crystal, space group, system, theory, longest Co–neighbour distance in the first coordination sphere [Å], average transverse strain [%]
CoZr2Si2, C2/m, -0.8% uniaxial strain along [010], r2SCAN, 2.409, 0.258